Computed values

[HSE06+D3(BJ)] alpha-NSe: lowest Γ-point phonon frequency excluding acoustic modes (imaginary reported as negative) = 43.61 cm⁻¹
[MACE-MPA-0 (machine-learned potential)] Pb3Se2Sn2Te3 (R3m, No. 160): lowest Γ-point phonon frequency excluding acoustic modes (imaginary reported as negative) = 26.82 cm⁻¹
[r2SCAN] Hg6S2Te3Se (P1): lowest Γ-point phonon frequency excluding acoustic modes (imaginary reported as negative) = 19.31 cm⁻¹
[rVV10] Se5TeTi3 (P3m1, No. 156), with the lattice vectors of Zr3Se5Te: lowest Γ-point phonon frequency excluding acoustic modes (imaginary reported as negative) = -63.84 cm⁻¹
[r2SCAN] Rh2Cu3 (R-3m), +0.5% biaxial strain in the (0001) plane: lowest Γ-point phonon frequency excluding acoustic modes (imaginary reported as negative) = 71.04 cm⁻¹
[PBEsol] ordered CaSnSb0.5P0.5 (P4mm, No. 99): lowest Γ-point phonon frequency excluding acoustic modes (imaginary reported as negative) = 21.72 cm⁻¹, phonon resistivity ρph perpendicular to c at room temperature = 22.52 μΩ cm, phonon-induced electrical resistivity in the c direction at room temperature = 156.9 μΩ cm, electron-phonon coupling parameter = 0.431, electron MFP at room temperature = 8.733 nm
[PBEsol] AlB2-type CaSi2: lowest Γ-point phonon frequency excluding acoustic modes (imaginary reported as negative) = 47.77 cm⁻¹
[r2SCAN] tetragonal O3RuSr (I4/mcm, No. 140), uniaxial strain ε = +2% along [001]: lowest Γ-point phonon frequency excluding acoustic modes (imaginary reported as negative) = 26.90 cm⁻¹
[MACE-MPA-0 (machine-learned potential)] AlRh2Zn (Fm-3m, No. 225), uniaxial strain ε = +1% along [001]: lowest Γ-point phonon frequency excluding acoustic modes (imaginary reported as negative) = 179.8 cm⁻¹
[PET-OMat-S (machine-learned potential)] NaSbSe2 (R-3m, No. 166), under biaxial strain of -0.75% in the (11-20) plane: lowest Γ-point phonon frequency excluding acoustic modes (imaginary reported as negative) = 59.93 cm⁻¹
[LDA] GeTe (P3m1, No. 156): lowest Γ-point phonon frequency excluding acoustic modes (imaginary reported as negative) = 159.6 cm⁻¹
[PBEsol] Br5ClCs2Sn (I4mm, No. 107): lowest Γ-point phonon frequency excluding acoustic modes (imaginary reported as negative) = 28.21 cm⁻¹, one-third of the trace of the high-frequency dielectric tensor = 3.517, n∞ (orientational average) = 1.875
[PET-OMat-S (machine-learned potential)] SrCaAsCl (R3m): lowest Γ-point phonon frequency excluding acoustic modes (imaginary reported as negative) = 66.86 cm⁻¹
[LDA] Ag2I6Te (P-31m, No. 162): lowest Γ-point phonon frequency excluding acoustic modes (imaginary reported as negative) = 13.05 cm⁻¹
[HSE06] CaPdNiP2 (I-4m2), +2.4% uniaxial strain along [001]: lowest Γ-point phonon frequency excluding acoustic modes (imaginary reported as negative) = 87.03 cm⁻¹
[MACE-MPA-0 (machine-learned potential)] Cs2CuSe3SnTe (Cm, No. 8): lowest Γ-point phonon frequency excluding acoustic modes (imaginary reported as negative) = 26.18 cm⁻¹